According to r2SCAN+rVV10, Cs3Te2Cl2 (space group I4/mmm) has a magnetic moment per formula unit of 0.00 μB.
According to HSE06 hybrid DFT, MoSbO4 (space group I41md) (remark: the magnetic order is undecided) has a magnetic moment per formula unit of 0.00 μB.
At the r2SCAN meta-GGA level, the neodymium manganese germanide NdMnGe (space group P4/nmm) (remark: not the ground state) shows a magnetic moment per formula unit of 8.46 μB.
At the r2SCAN meta-GGA level, the manganese scandium zirconium sulfide MnScZr2S6 (space group R3) shows a magnetic moment per formula unit of 4.0 μB.
At the HSE06 hybrid DFT level, Ag4Co (space group Ibam) (remark: another spin order may be lower) shows a magnetic moment per formula unit of 2.15 μB.
According to r2SCAN meta-GGA, the Sc-Zr-Mn-Co compound ScZrMn3Co (space group Cm) (remark: the magnetic order is undecided) has a magnetic moment per formula unit of 2.40 μB.
At the DFT (PBE) level, Na2MgGeO4 (space group Pc) shows a magnetic moment per formula unit of 0.00 μB.
At the optB88-vdW level, the Ni-Ag compound NiAg (space group Pmma) shows a magnetic moment per formula unit of 0.21 μB.